Calculated properties

Task: estimate the r²SCAN+rVV10 result for barium tin sulfide (BaSn2S3) in P21/m, no. 11.
Answer: per-axis rms displacement of Ba atoms from equilibrium at 298 K 0.113 Å, per-axis rms displacement of Sn atoms from equilibrium at 298 K 0.121 Å and per-axis rms displacement of S atoms from equilibrium at 298 K 0.116 Å

Q: What does DFT-r2SCAN give for CaZrZn in I4/mmm?
A: The mean Bader effective charge Q_B of Ca is 0.92 e, the mean Bader effective charge Q_B of Zr is 0.76 e and the mean Bader effective charge Q_B of Zn is -1.60 e.

Task: estimate the DFT-HSE06 result for Sr2CeO4 in Pbam.
Answer: theoretical E_g 4.18 eV

Q: What does AM05 give for ordered Zr0.75Ti0.25O2 in P-43m, no. 215 (-0.8% equibiaxial strain in (001))?
A: The atomic volume is 10.7 Å^3/atom.

Q: What does DFT-r2SCAN give for the Ta-Nb-Ga compound Ta2NbGa in P4/mmm, no. 123?
A: The N(E_F) is 0.49 per eV per atom.

Task: estimate the DFT-r2SCAN result for the Tb-Mn-Sn compound TbMn6Sn6 in P6/mmm, no. 191 (remark: 4f moments left out).
Answer: logarithmic derivative of the magnetic moment with respect to volume 0.73 and inverse volume compressibility 57.4 GPa

Q: What does r²SCAN+SOC give for nickel manganese oxide (NiMn3O8) in R-3m, no. 166?
A: The orbital moment of Mn for a-axis magnetisation is -0.013 Bohr magnetons.

Q: What does DFT-r2SCAN give for the V-Co-Pt compound V3Co3Pt2 in Pmmm, no. 47?
A: The mean Bader effective charge Q_B of V is 1.05 e, the mean Bader effective charge Q_B of Co is -0.11 e and the mean Bader effective charge Q_B of Pt is -1.42 e.